{"formula": "Cs5Ni2Fe3O10", "sg": "C2", "xc": "r²SCAN+U", "unit cell volume (Z = 4) [Å³]": 1455}
{"formula": "NiCuIn", "sg": "F-43m", "xc": "WC", "unit cell volume (Z = 4) [Å³]": 192.1}
{"formula": "C21H21NO", "sg": "P1", "xc": "r²SCAN+rVV10", "unit cell volume [Å³]": 388.1, "number of formula units Z": 1}
{"formula": "In5GaP5As", "sg": "P3m1", "xc": "vdW-DF2", "unit cell volume (Z = 1) [Å³]": 337.1}